Simulation summary

With DFT (PBEsol), we obtain for Pb<sub>3</sub>Sc<sub>4</sub>O<sub>9</sub> (R3) a formation energy of -2.62 eV/atom.

With DFT (r2SCAN), we obtain for CsNpVO<sub>6</sub> (Imma) a formation energy of -2.67 eV/atom.

Calculations on W<sub>2</sub>MoAl (P4<sub>2</sub>/mmc) with SCAN (remark: doubtful: it includes the strain energy of another functional's geometry) yield a formation energy of -0.13 eV/atom.

With DFT (r2SCAN), we obtain for Ti<sub>5</sub>Si<sub>3</sub> (I4/mcm) a formation energy of -0.76 eV/atom. As measured, Ti5Si3 (P63/mcm) has a formation enthalpy of -580 kJ/mol (298 K).

Calculations on CuCo<sub>3</sub>Al<sub>2</sub> (P4/mmm) with DFT (PBEsol) yield a formation energy of -0.30 eV/atom.

With DFT (r2SCAN), we obtain for Mg<sub>6</sub>AuGa<sub>5</sub> (Cmmm) a formation energy of -0.20 eV/atom.

Calculations on SrCu3Ga (I4mm) with r2SCAN+D3(BJ) yield a formation energy of -0.11 eV/atom.

Calculations on SnGeTe<sub>2</sub> (Pnma) with r2SCAN+rVV10 yield a formation energy of -0.07 eV/atom.

With DFT (r2SCAN), we obtain for HfFe<sub>3</sub>Zn<sub>9</sub> (C2/m) a formation energy of -0.04 eV/atom.

With r2SCAN+U, we obtain for Rb<sub>2</sub>TlNpF<sub>8</sub> (I-4m2) a formation energy of -3.16 eV/atom.

With DFT (r2SCAN), we obtain for Fe<sub>5</sub>Rh<sub>3</sub> (Cmmm) a formation energy of -0.21 eV/atom.

Calculations on CsKGeSeS2 (C2/m) with r2SCAN+rVV10 yield a formation energy of -1.11 eV/atom.

Calculations on CoPS (Pca2<sub>1</sub>) with DFT (r2SCAN) yield a formation energy of -0.61 eV/atom.

With vdW-DF2, we obtain for AuCu3-type UAl<sub>3</sub> a formation energy of -0.37 eV/atom. In experiments on it, the formation enthalpy is -105.5 kJ/mol (cubic, 298 K).

With PET-MAD-S 1.6 (machine-learned potential), we obtain for CaP<sub>2</sub>S<sub>4</sub> (I4/m) a formation energy of -0.41 eV/atom.

Calculations on CdHg<sub>3</sub>Zn<sub>4</sub>S<sub>8</sub> (P3m1) with SevenNet-0 (machine-learned potential) yield a formation energy of -0.50 eV/atom.